Computed values

r2SCAN meta-GGA gives monoclinic SiGe (P2₁, no. 4) a volume of the conventional unit cell of 234.3 Å³ and a number of formula units Z of 6.

r²SCAN+D3(BJ) gives rhombohedral Cd₇S₆Se (R3m, no. 160) a volume of the conventional unit cell (hexagonal axes, 42 atoms) of 1069 Å³.

HSE06 hybrid DFT gives semseyite (Pb₉Sb₈S₂₁) a volume of the conventional unit cell (Z = 4) of 4140 Å³.

PBE+D3(BJ) gives hexagonal SbVSe₄ (P6̄m2, no. 187) a volume of the conventional unit cell (Z = 1) of 133.7 Å³ and a volume per atom of 22.29 Å³.

r2SCAN meta-GGA gives orthorhombic VPd₂ (Immm, no. 71) a volume of the conventional unit cell of 84.68 Å³, a number of atoms in the cell of 6 and a volume per atom of 14.11 Å³.

MS2 predicts that tetragonal MnCuGa₂ (P4/mmm, no. 123) has a volume of the conventional unit cell (Z = 1) of 52.54 Å³.

r2SCAN meta-GGA gives trigonal MgHf₃Mo (P3, no. 143) a volume of the conventional unit cell (Z = 15) of 1574 Å³ and a volume per atom of 20.98 Å³.

r²SCANh predicts that triclinic Pb₂₄Ti₇SnO₄₀ (P1, no. 1) has a volume of the conventional unit cell (Z = 1) of 1305 Å³.

SevenNet-0 (machine-learned potential) gives rhombohedral Mg₃CdO₄ (R3̄m, no. 166) a volume of the conventional unit cell (hexagonal axes) of 510.7 Å³ and a number of formula units Z of 6.

r²SCAN+SOC predicts that orthorhombic Sn₂GeSi₅ (Imm2, no. 44) has a volume of the conventional unit cell of 764.2 Å³, a number of atoms in the cell of 32 and a volume per atom of 23.88 Å³.

r²SCAN+SOC predicts that trigonal Hf₂Ta₃N₄ (P3̄m1, no. 164) has a volume of the conventional unit cell (Z = 1) of 107.5 Å³.

r²SCAN+rVV10 predicts that triclinic Li₂Br₃O₂(ClO₂) (P1̄, no. 2) has a volume of the conventional unit cell of 356.6 Å³ and a number of formula units Z of 2.

HSE06 hybrid DFT predicts that orthorhombic KCuHfS₃ (Cmcm, no. 63) has a volume of the conventional unit cell of 518.6 Å³, a number of atoms in the cell of 24 and a volume per atom of 21.61 Å³.

SevenNet-0 (machine-learned potential) predicts that rhombohedral Ba₂ScBiO₆ (R3̄, no. 148) has a volume of the conventional unit cell (hexagonal axes, 30 atoms) of 460.3 Å³ and a volume per atom of 15.34 Å³.

HSE06 hybrid DFT predicts that orthorhombic PtFeCo₆ (Cmmm, no. 65) (remark: doubtful) has a volume of the conventional unit cell of 202.1 Å³ and a number of formula units Z of 2.

DFT (PBEsol) predicts that tetragonal Sc₃FeCo₈Al₄ (I4/mmm, no. 139) has a volume of the conventional unit cell of 395.5 Å³, a number of formula units Z of 2 and a volume per atom of 12.36 Å³.